Calculated properties

Task: estimate the r²SCAN result for Y2AsSe in I41/amd.
Answer: hull distance 0.0 meV/atom, cohesion energy 5.39 eV/atom, density of states at the Fermi level 0.33 per eV per atom, Sommerfeld constant without mass enhancement 3.08 mJ/(mol K²) and calculated density 5.67 g/cm³

Q: What does r²SCAN give for monoclinic CaBi4O9 in P2/c?
A: The vibrational entropy at 50 K is 39 J/(mol K), the vibrational entropy at 100 K is 111 J/(mol K), the vibrational entropy at 200 K is 245 J/(mol K), the vibrational entropy at 298 K is 351 J/(mol K), the vibrational entropy at 600 K is 571 J/(mol K) and the vibrational entropy at 1000 K is 743 J/(mol K).

Q: What does r²SCAN give for rhombohedral Ba2MgB2O6 in R-3m?
A: The lowest Γ-point phonon frequency excluding acoustic modes (imaginary reported as negative) is 65.08 cm-1, the orientation-averaged linear thermal expansion coefficient α_L(300 K) is 13.50 10⁻⁶/K, the mode-averaged Grüneisen parameter at room temperature is 1.588, the constant-pressure heat capacity at room temperature is 192.8 J/(mol K) and the entropy at 298.15 K is 211.6 J/(mol K).

Task: estimate the r²SCAN result for Cr2P in P-62m.
Answer: hull distance 0.0 meV/atom, cohesion energy 3.86 eV/atom, density of states at the Fermi level 0.59 per eV per atom, Sommerfeld constant without mass enhancement 4.14 mJ/(mol K²) and calculated density 5.66 g/cm³

Q: What does r²SCAN give for orthorhombic Sr2Pt2Ga in Immm?
A: The hull distance is 32 meV/atom, the cohesion energy is 4.47 eV/atom, the density of states at the Fermi level is 0.39 per eV per atom, the Sommerfeld constant without mass enhancement is 4.60 mJ/(mol K²), the calculated density is 8.90 g/cm³ and the E_form (SOC) is -0.885 eV/atom.

Task: estimate the r²SCAN result for Cu10Sn3 with 2/6 of the Sn sublattice occupied by Sb.
Answer: relative formation volume -9.47 %, enthalpy of formation from the elements 0.0422 eV/atom and energy relative to competing phases 0.0581 eV/atom

Q: What does PBEsol, harmonic, at constant volume give for orthorhombic MgAl2SiN4 in Pmn21?
A: The constant-volume heat capacity at 298 K (PBEsol, harmonic approximation) is 122.4 J/(mol K).

Q: What does r²SCAN, quasi-harmonic to first order, at constant pressure, with the electrons' part, if any give for tetragonal Zn3BeS4 in I-42m?
A: The heat capacity at constant pressure at room temperature (r2SCAN) is 173.6 J/(mol K).

Task: estimate the r²SCAN result for monoclinic Ag2CuNpO6 in C2/m.
Answer: hull distance 66 meV/atom, cohesion energy 4.47 eV/atom, density of states at the Fermi level 0.21 per eV per atom, Sommerfeld constant without mass enhancement 4.9 mJ/(mol K²), calculated density 7.73 g/cm³ and E_form (SOC) -1.399 eV/atom

Q: What does PBEsol+DMFT give for tetragonal TiZn in P4/mmm?
A: The Sommerfeld coefficient is 7.366 mJ/(mol K²).

Q: What does r²SCAN+rVV10 give for monoclinic Ba3Mg2Bi4 in C2/m?
A: The hull distance is 5 meV/atom, the cohesion energy is 3.21 eV/atom, the density of states at the Fermi level is 0.13 per eV per atom, the Sommerfeld constant without mass enhancement is 2.79 mJ/(mol K²), the calculated density is 6.48 g/cm³ and the E_form (SOC) is -0.919 eV/atom.

Task: estimate the r²SCAN result for monoclinic Ti2V4Zn3N3 in C2/c.
Answer: hull distance 75 meV/atom, cohesion energy 4.83 eV/atom, density of states at the Fermi level 0.52 per eV per atom, Sommerfeld constant without mass enhancement 14.8 mJ/(mol K²) and calculated density 6.29 g/cm³